When HO3Sb (space group Fdd2, no. 43) is calculated with DFT-r2SCAN, the calculated minimum direct energy gap is 2.16 eV and the calculated band-gap energy (incl. SOC) is 2.17 eV.